Computed values

DFT-r2SCAN predicts that As₂ErNi₄ (#136) has a cell volume of 191.5 Å³ and a number of formula units Z of 2.
DFT-HSE06 predicts that Pd₃Pt₂ (#139) has a cell volume of 149.4 Å³ and a number of atoms in the cell of 10.